Calculations on SnGa4Sb2Te (#42) with DFT (PBEsol) yield a cell volume of 2792 Å³, a number of formula units Z of 12 and a volume per atom of 29.08 Å³.

Calculations on InYN2 (#123) with DFT (PBEsol) yield a unit cell volume (4 atoms) of 54.14 Å³.

Calculations on Sn2Mg2Se3Te3 (#8) with DFT (PBEsol) yield a volume of the unit cell (20 atoms) of 536.3 Å³.

With DFT (PBE), we obtain for AgPdEuAs2 (#129) a unit-cell volume (10 atoms) of 209.2 Å³ and a volume per atom of 20.92 Å³.

With DFT (r2SCAN), we obtain for AmHP4O12 (#2) a unit cell volume (Z = 2) of 468.4 Å³.

With r2SCAN+rVV10, we obtain for Ga7InO11F2 (#12) a cell volume of 916.4 Å³, a number of atoms in the cell of 84 and a volume per atom of 10.91 Å³.

With rVV10, we obtain for C10H6Cl2N2O4 (P-1) a cell volume of 276.7 Å³, a number of formula units Z of 1 and a volume per atom of 11.53 Å³.

With r2SCAN+U, we obtain for Ni7P6O24 (#12) a unit cell volume of 908.0 Å³ and a number of formula units Z of 2.

Calculations on Hf5S6Te4 (#156) with r2SCAN+D3(BJ) yield a unit-cell volume (15 atoms) of 381.9 Å³.

Calculations on RbH2PO4·H2O (#14) with DFT (r2SCAN) yield a unit cell volume (Z = 4) of 508.6 Å³ and a volume per atom of 11.56 Å³.

With DFT-LDA, we obtain for MoRu3Al2 (P4/mmm) a unit-cell volume of 80.28 Å³, a number of formula units Z of 1 and a volume per atom of 13.38 Å³.

Calculations on VCoCuO4 (#63) with r2SCAN+U+rVV10 yield a cell volume V (Z = 4) of 306.3 Å³.